DFT results

Heusler FeCo$_2$Ge, uniaxial strain ε = +2.4% along [110] | r²SCAN | min. optical phonon freq. at Γ (imag. as negative): 197.3 cm^-1
Mn$_3$FeNi$_2$ (110) surface (P4/mmm), d$_{slab}$ = 6.0 Å | PBEsol (remark: doubtful) | net spin moment: 1.66 Bohr magnetons per atom
CaNi$_4$SbAs$_2$ (P4/mmm) | r²SCAN | ρλ product along the least favorable axis: 17.9 ×10⁻¹⁶ Ω m²
Sc$_4$ZrRu$_5$ (P4/mmm) | r²SCAN | DOS at the Fermi level: 0.57 per eV per atom
Sr$_2$NaAuO$_4$ (P4/mmm) | PBEsol | min. optical phonon freq. at Γ (imag. as negative): 62.02 cm^-1
Cu$_4$AuZn$_3$ (Pmma) | r²SCAN | unscreened free-carrier plasma energy ħω_p: 7.46 eV | lowest bare plasma energy over all polarisations: 7.36 eV | energy of the lowest plasmon mode: 11.23 eV | plasmonic quality factor −ε$_1$/ε$_2$ at 633 nm: 2.6 | solar-weighted absorptance of an optically thick sample: 18 % | light transmittance τ$_v$ of a 10 nm layer: 43 %
cubic SrTiO$_3$ (100) on a cubic SrTe (100) substrate | r2SCAN+rVV10 with HSE06 band edges | valence band lineup (SrTiO$_3$ measured from SrTe): -2.36 eV | conduction band lineup (SrTiO$_3$ measured from SrTe): -1.22 eV
MgZnO2 (P3m1) | r²SCAN | specific heat at constant volume at 298 K: 0.638 J g⁻¹ K⁻¹
Mg3CdSe4 (P-43m) | r2SCAN+rVV10 and r2SCAN | average longitudinal optical (LO) phonon energy: 35 meV
U(PO$_4$)(OH) (Cmce) | r2SCAN+U | energy separation to the next valence band of the same spin: 0.00 eV
ordered In$_{0.75}$Al$_{0.25}$P (I$\bar{4}$2m), temperature: 900, bands: hse06, carriers: holes, doping: 19 | phonons at Γ and the response to a field (r2SCAN+rVV10) | low-frequency dielectric constant used as input to AMSET: 11.6 | effective phonon energy for polar optical scattering: 43 meV
Ca$_3$Pt$_3$Ga$_8$ (C2/m) | r²SCAN | bulk modulus B$_0$: 91 GPa
HfNiP (P-6m2), -1.2% biaxial strain in the (0001) plane | PBEsol | min. optical phonon freq. at Γ (imag. as negative): 137.8 cm^-1
Mg$_5$Pd$_{10}$Si$_{16}$ (110) surface (F$\bar{4}$3m), Mg$_3$Pd$_4$Si$_4$ termination above 4 Si | r²SCAN | work function φ: 4.51 eV
CoFeF4 (Pnc2) | HSE06 | theoretical minimum direct band gap: 3.59 eV
KCoHfS$_3$ (P2$_1$/m) | r²SCAN | average volume per atom: 22.1 Å3/atom
interstitial O at the type-B NiSi$_2$(111)/Si(111) interface, areal density 1.95 × 10¹⁴ cm⁻² | HSE06 (remark: an idealized interface; the same calculation in r2SCAN failed its lab check) | n-type Schottky barrier height: 0.84 eV | φ$_B$,p: 0.31 eV
LaNi4Ge (Cmmm) | HSE06 | DOS within ~0.2 eV of E$_F$: 0.459 states/eV per atom | Voigt–Reuss–Hill shear modulus: 49.31 GPa | modulus of elasticity (Hill average): 132.0 GPa | Poisson's ratio (Hill): 0.339 | longitudinal wave velocity of the polycrystalline aggregate: 4.877 km s⁻¹ | shear sound speed (polycrystalline): 2.409 km s⁻¹
NbS2I2 (P-1) | r2SCAN+rVV10 | hole DOS mass m$_{dh}$: 3.4 mₑ | effective DOS N$_v$ (T = 300 K): 1.6e+20 cm⁻³ | valence-band separation E$_{v1}$ − E$_{v2}$: 0.51 eV
CaTiPbO5 (P-1) | LDA+U | electron band mass: 0.42 mₑ
Hf3VFe4 (P4/mmm) | r2SCAN + spin-orbit coupling | spin contribution to the magnetization: 0.23 T
Cs$_3$Ag$_2$HgCl$_9$ (P$\bar{3}$m1) | r2SCAN+rVV10 | real relative permittivity (n² − k²) at 633 nm: 1.0 | imaginary part of the dielectric function at 633 nm: 0.77
Fr$_2$Mg$_2$Po$_3$ (C2/m) | r2SCAN shifted to the HSE06 gap + spin-orbit coupling | theoretical optical absorption onset relative to E$_g$: 0.27 eV | absorption threshold for vertical transitions at α = 10 μm⁻¹: 2.68 eV | direct-transition absorption coefficient α(589 nm): 4.5 per μm | theoretical maximum power conversion efficiency of a 0.5 μm thick solar cell from direct absorption: 23.8 %
Na$_4$TlBr$_5$ (Immm) | HSE06 | theoretical minimum direct band gap: 3.82 eV | theoretical band gap with SOC: 3.44 eV | theoretical min. direct gap (incl. SOC): 3.52 eV
LiHgGaCl$_4$ (C2/m) | r2SCAN+rVV10 | electric field gradient V$_{zz}$ at Li: -0.025 ×10²¹ V/m² | Li quadrupolar coupling constant C$_Q$ (absolute value): 0.024 MHz | highest-frequency Li NQR line: 0.012 MHz | electric field gradient V$_{zz}$ at Ga: 0.84 ×10²¹ V/m² | Ga-site field-gradient asymmetry parameter: 0.88
Zn$_{24.2}$Ga$_{13}$Al$_{7.6}$O$_{55.2}$ glass | r2SCAN+rVV10 (remark: a learned potential made the glass) | mass density: 4.93 g/cc
In$_4$SSe$_2$Te$_3$ (Cm), Ge substitutional on In (next to 5 Te), substitution level 1/12 | HSE06+D3(BJ) (remark: doubtful: the cells may differ in a second way, such as a distortion that only some of them made, so their differences needn't come from the stated change) | DOS within ~0.4 eV of E$_F$: 0.208 states/eV per atom
NdAs2O4Cl (P4/mmm) | PBEsol | net spin moment: 0.36 Bohr magnetons per atom
Li$_2$InGaSe$_2$Te$_2$ (P1) | r²SCAN | E$_{form}$: -0.86 eV atom⁻¹
Pd$_5$Pt$_6$Sb (Immm) | r²SCAN | electric field gradient V$_{zz}$ at Sb: -2.56 ×10²¹ V/m² | Sb-site field-gradient asymmetry parameter: 0.18 | Sb quadrupolar coupling constant C$_Q$ (absolute value): 33.6 MHz | highest-frequency Sb NQR line: 10.0 MHz
MgPtZn$_3$ (Cmcm) | r²SCAN | colour parameter L*: 87 | CIELAB a*: -2 | CIELAB b* (+ yellow, − blue): 6 | C*$_{ab}$: 7
Cs$_3$K$_2$PuF$_9$ (P$\bar{3}$m1) | r2SCAN+U | saturation magnetization: 0.14 T